Simulation summary

[DFT-HSE06] C6H8NNaO5 in Ima2: computed least direct gap = 2.84 eV, computed band gap with spin-orbit coupling = 2.78 eV
[HSEsol] ordered MgTe0.5Se0.5 in R3m: computed least direct gap = 2.55 eV, computed band gap with spin-orbit coupling = 2.26 eV, density = 3.62 g/cm³, energy above competing phases = 41 meV/atom
[DFT-HSE06] Sb6O5F8 in P1: computed least direct gap = 4.39 eV, computed band gap with spin-orbit coupling = 4.29 eV, computed least direct gap with spin-orbit coupling = 4.37 eV
[DFT-HSE06] Na2BCl5 in Cm: computed least direct gap = 5.60 eV, computed band gap with spin-orbit coupling = 5.51 eV
[DFT-HSE06] Tl3CsCl4 in Cmmm: computed least direct gap = 3.65 eV, computed band gap with spin-orbit coupling = 3.33 eV, computed least direct gap with spin-orbit coupling = 3.33 eV
[DFT-r2SCAN] Bi2LaO4Br in P4/mmm: computed least direct gap = 2.21 eV, computed band gap with spin-orbit coupling = 1.40 eV
[DFT-HSE06] Ca2Sr2Sb2O in I4/mmm: computed least direct gap = 1.54 eV
[r2SCAN+U] SrV4O8 in C2/m: computed least direct gap = 0.57 eV
[DFT-HSE06] Na3BO3 in Cmcm: computed least direct gap = 4.41 eV
[r2SCAN+rVV10] In2Se3 in R-3: computed least direct gap = 0.32 eV [experimental value: In2Se3 (phase not stated): smallest direct gap = 1.42 eV (direct)]
[DFT-HSE06] IrCs2OCl5 in Cmcm: computed least direct gap = 2.85 eV
[DFT-HSE06] K2CdSnO4 in C2: computed least direct gap = 3.23 eV
[DFT-HSE06] C2H6KN4O4P in Fdd2: computed least direct gap = 7.01 eV, computed band gap with spin-orbit coupling = 6.97 eV
[DFT-HSE06] C22H24N4O4Zn in P-1: computed least direct gap = 2.45 eV, computed band gap with spin-orbit coupling = 2.45 eV
[DFT-HSE06] Be2TlRbF8 in C2/m: computed least direct gap = 5.34 eV, computed band gap with spin-orbit coupling = 5.29 eV, computed least direct gap with spin-orbit coupling = 5.35 eV
[DFT-HSE06] MgPa2S5 in Pbam: computed least direct gap = 0.67 eV
[DFT-HSE06] FeAg2GeS4 in I-4: computed least direct gap = 2.20 eV
[DFT-HSE06] Ca3Li4Ge2N6 in C2/m: computed least direct gap = 3.93 eV, computed band gap with spin-orbit coupling = 3.82 eV
[r2SCAN+U+rVV10] FeNb2O7 in P-1: computed least direct gap = 1.26 eV
[DFT-HSE06] NH4SbO2 in P21/c: computed least direct gap = 4.27 eV, computed band gap with spin-orbit coupling = 3.88 eV, computed least direct gap with spin-orbit coupling = 4.25 eV
[DFT-HSE06] NpCe3Sr3N8 in R-3m: computed least direct gap = 2.42 eV
[B3LYP] Sn2ZnSr2OS6 in P-421m, on the r2SCAN structure: computed least direct gap = 3.43 eV [experimental value: band gap = 3.52 eV (tetragonal)]
[DFT-HSE06] Mg2CaCs3Br9 in P-3m1: computed least direct gap = 4.90 eV, computed band gap with spin-orbit coupling = 4.63 eV, computed least direct gap with spin-orbit coupling = 4.83 eV
[DFT-HSE06] TiCl3 in C2/m: computed least direct gap = 2.71 eV